Task: estimate the r2SCAN meta-GGA result for GdV6Sn6 in P6/mmm.
Answer: rms displacement at 298 K (Gd, c) 0.088 Å, rms displacement at 298 K (Gd, perpendicular to c) 0.073 Å, rms displacement at 298 K (V, c) 0.062 Å, rms displacement at 298 K (V, perpendicular to c) 0.073 Å, rms displacement at 298 K (Sn, c) 0.068 Å and rms displacement at 298 K (Sn, perpendicular to c) 0.077 Å

Task: estimate the r2SCAN+rVV10 result for BaIn2Te2S2 in Cccm.
Answer: rms displacement at 298 K (Ba, a) 0.152 Å, rms displacement at 298 K (Ba, b) 0.113 Å, rms displacement at 298 K (Ba, c) 0.140 Å, rms displacement at 298 K (In, a) 0.099 Å, rms displacement at 298 K (In, b) 0.146 Å and rms displacement at 298 K (In, c) 0.137 Å

Task: estimate the r2SCAN+U result for Ca4VF10 in C2/m.
Answer: rms displacement at 298 K (Ca, a) 0.083 Å, rms displacement at 298 K (Ca, b) 0.077 Å, rms displacement at 298 K (Ca, c) 0.079 Å, rms displacement at 298 K (V, a) 0.082 Å, rms displacement at 298 K (V, b) 0.084 Å and rms displacement at 298 K (V, c) 0.075 Å

Task: estimate the r2SCAN+rVV10 result for SbSe in P-3m1.
Answer: rms displacement at 298 K (Sb, c) 0.188 Å, rms displacement at 298 K (Sb, perpendicular to c) 0.117 Å, rms displacement at 298 K (Se, c) 0.152 Å and rms displacement at 298 K (Se, perpendicular to c) 0.103 Å

Q: What does r2SCAN+U give for lanthanum ferrite perovskite in Pnma?
A: The rms displacement at 298 K (O, a) is 0.086 Å, the rms displacement at 298 K (O, b) is 0.083 Å and the rms displacement at 298 K (O, c) is 0.081 Å.

Task: estimate the r2SCAN+rVV10 result for Li2ZnI4 in Pnma.
Answer: rms displacement at 298 K (Li, a) 0.216 Å, rms displacement at 298 K (Li, b) 0.223 Å, rms displacement at 298 K (Li, c) 0.212 Å, rms displacement at 298 K (Zn, a) 0.158 Å, rms displacement at 298 K (Zn, b) 0.161 Å and rms displacement at 298 K (Zn, c) 0.131 Å

Task: estimate the r2SCAN meta-GGA result for Ba3Al2N4 in Pnna.
Answer: rms displacement at 298 K (N, a) 0.106 Å, rms displacement at 298 K (N, b) 0.083 Å and rms displacement at 298 K (N, c) 0.103 Å

Q: What does r2SCAN+U give for 2H-silver ferrite?
A: The rms displacement at 298 K (Ag, c) is 0.069 Å, the rms displacement at 298 K (Ag, perpendicular to c) is 0.105 Å, the rms displacement at 298 K (Fe, c) is 0.082 Å, the rms displacement at 298 K (Fe, perpendicular to c) is 0.068 Å, the rms displacement at 298 K (O, c) is 0.073 Å and the rms displacement at 298 K (O, perpendicular to c) is 0.079 Å.

Q: What does r2SCAN meta-GGA give for SrCu2(BO3)2 in I-42m?
A: The rms displacement at 298 K (O, c) is 0.179 Å and the rms displacement at 298 K (O, perpendicular to c) is 0.076 Å.

Q: What does r2SCAN meta-GGA give for Na2PtS2 in Cmc21?
A: The rms displacement at 298 K (Na, a) is 0.142 Å, the rms displacement at 298 K (Na, b) is 0.132 Å, the rms displacement at 298 K (Na, c) is 0.150 Å, the rms displacement at 298 K (Pt, a) is 0.073 Å, the rms displacement at 298 K (Pt, b) is 0.095 Å and the rms displacement at 298 K (Pt, c) is 0.092 Å.

Task: estimate the r2SCAN meta-GGA result for In5S5Br in Pmn21.
Answer: rms displacement at 298 K (Br, a) 0.119 Å, rms displacement at 298 K (Br, b) 0.122 Å and rms displacement at 298 K (Br, c) 0.140 Å

Task: estimate the r2SCAN+rVV10 result for Cu2GaAlTe4 in I-42m.
Answer: rms displacement at 298 K (Te, c) 0.098 Å and rms displacement at 298 K (Te, perpendicular to c) 0.102 Å